Computed values

We ran r2SCAN on FeLa₄OS₆ in Cm, #8 and found that its elastic constant (C44) is 15.6 GPa, its elastic constant (C55) is 19.9 GPa, its elastic constant (C66) is 24.4 GPa, its elastic constant (C15) is -0.5 GPa, its elastic constant (C25) is -0.9 GPa and its elastic constant (C35) is 0.8 GPa.
We ran r2SCAN on CaBaF₄ in P4/mmm, #123 and found that its elastic constant (C11) is 107 GPa, its elastic constant (C12) is 48.9 GPa, its elastic constant (C13) is 48.8 GPa, its elastic constant (C33) is 141 GPa, its elastic constant (C44) is 24.5 GPa and its elastic constant (C66) is 37.9 GPa.
When dirubidium trimolybdate in C2/c, #15 is calculated with r2SCAN, the elastic constant (C46) is -2.6 GPa.
When CaMgAgGe2 in I-4m2 is calculated with r2SCAN, the elastic constant (C11) is 112 GPa, the elastic constant (C12) is 33.2 GPa, the elastic constant (C13) is 37.8 GPa, the elastic constant (C33) is 131 GPa, the elastic constant (C44) is 43.4 GPa and the elastic constant (C66) is 25.6 GPa.
We ran r2SCAN+U on CrO(PO4) in P-1 and found that its elastic constant (C44) is 32.4 GPa, its elastic constant (C55) is 49.9 GPa, its elastic constant (C66) is 68.3 GPa, its elastic constant (C14) is 18.3 GPa, its elastic constant (C15) is 35.0 GPa and its elastic constant (C16) is 17.4 GPa.
When Ba₃SiO in Pnma, #62 is calculated with r2SCAN+rVV10, the elastic constant (C44) is 22.8 GPa, the elastic constant (C55) is 24.0 GPa and the elastic constant (C66) is 25.5 GPa.
When RhLa₄Te₂Se in P2/m, #10 is calculated with r2SCAN+rVV10, the elastic constant (C44) is 44.8 GPa, the elastic constant (C55) is 26.4 GPa, the elastic constant (C66) is 28.9 GPa, the elastic constant (C15) is 0.6 GPa, the elastic constant (C25) is 9.7 GPa and the elastic constant (C35) is 3.3 GPa.
When La₆CO₃N₂ in C2/m, #12 is calculated with r2SCAN, the elastic constant (C11) is 219 GPa, the elastic constant (C12) is 76.3 GPa, the elastic constant (C13) is 76.1 GPa, the elastic constant (C22) is 218 GPa, the elastic constant (C23) is 89.7 GPa and the elastic constant (C33) is 206 GPa.
We ran r2SCAN+rVV10 on Bi₂AgS₄ in Fd3̄m, #227 and found that its elastic constant (C11) is 72.5 GPa, its elastic constant (C12) is 59.6 GPa and its elastic constant (C44) is 19.3 GPa.
We ran r2SCAN+U on Ga₃FeLa₄O₁₂ in P1̄, #2 and found that its elastic constant (C45) is -1.6 GPa, its elastic constant (C46) is -4.5 GPa and its elastic constant (C56) is -4.4 GPa.
We ran r2SCAN on holmium gallium garnet (HoGG) and found that its elastic constant (C11) is 296 GPa, its elastic constant (C12) is 124 GPa and its elastic constant (C44) is 96.6 GPa.
When Ca2MgFe(CO3)4 in P-1 is calculated with r2SCAN+U, the elastic constant (C11) is 188 GPa, the elastic constant (C12) is 54.7 GPa, the elastic constant (C13) is 103 GPa, the elastic constant (C22) is 137 GPa, the elastic constant (C23) is 77.8 GPa and the elastic constant (C33) is 146 GPa.